{"formula": "Sc2Pd3Cu4", "sg": "C2/m, monoclinic", "xc": "r2SCAN", "zz component of the Sc electric-field-gradient tensor in its principal axis system [×10²¹ V/m²]": 1.23, "asymmetry parameter of the electric field gradient at Sc": 0.26, "Sc quadrupolar coupling constant C_Q (absolute value) [MHz]": 6.53, "highest Sc NQR frequency [MHz]": 1.39}
{"formula": "ordered CaIn0.8Al0.2", "sg": "P4/mmm, tetragonal", "xc": "r2SCAN", "remark": "metallic, and in good metals electrons carry most of the heat", "bulk-to-shear modulus ratio": 1.63, "longitudinal wave velocity [km s⁻¹]": 4.11, "transverse sound velocity [km s⁻¹]": 2.39, "mean sound velocity v_m [km s⁻¹]": 2.65, "T_Debye [K]": 261, "minimum lattice thermal conductivity [W/m-K]": 0.54}
{"formula": "CaAl2P2", "sg": "P63/mmc, hexagonal", "xc": "r2SCAN", "electronic dielectric constant": 9.13, "vibrational part of the static dielectric constant": 4.74, "optical index n": 3.02, "refractive index anisotropy (Δn)": 0.094, "reflectance in the transparent region below the gap": 0.253, "α_e [Å³ per formula unit]": 18.6}
{"formula": "zinc-blende beryllium selenide", "xc": "AM05", "mean atomic volume [Å³/atom]": 17}
{"formula": "MoRu4Ga3", "sg": "I4/mmm, tetragonal", "xc": "r2SCAN", "L*": 79, "color coordinate a*": -2, "colour coordinate b*": -2, "chroma (C*_ab)": 3}
{"formula": "zinc selenite (ZnSeO3)", "sg": "Pnma, orthorhombic", "case": "Mg_{Zn}, optimal growth conditions for forming the defect", "xc": "r2SCAN with HSE06 band edges", "energy of formation for net charge 0 with the electron chemical potential at the VBM [eV]": 0.11}
{"formula": "C11H19ClNNbOSi", "sg": "P-1, triclinic", "xc": "HSE06", "calculated direct gap E_g^dir [eV]": 4.14, "calculated band-gap energy (incl. SOC) [eV]": 4.14}
{"formula": "palladium dioxide (PdO2)", "sg": "R-3m, rhombohedral", "case": "at 300 kelvin", "xc": "r2SCAN+rVV10", "median group speed of heat-carrying modes in the direction of best heat conduction [km s⁻¹]": 4.1, "median lifetime of phonons carrying heat along the best-conducting direction [ps]": 33}